We ran r2SCAN+U on Bi₂MnRuO₈ (bismuth manganese ruthenium oxide) [Cmmm] (temperature: 600 K) (remark: metallic, and in good metals electrons carry most of the heat; the lattice part leaves out scattering by electrons, so may be too high) and found that its intragranular κ_lat along the a axis (grain size 100 nm) is 3.3 W/m·K, its lattice thermal conductivity κL of an individual 100 nm crystallite along the b axis is 2.7 W/m·K and its c-axis κph within one 100 nm crystallite is 3.6 W/m·K.